CSi₂ in I4₁/amd / PET-MAD-S 1.6 (machine-learned potential) / unit-cell volume: 152.6 Å³ / number of formula units Z: 4
BaPbBi₂ in Cmcm / PET-MAD-S 1.6 (machine-learned potential) / conventional cell volume: 592.9 Å³ / number of formula units Z: 4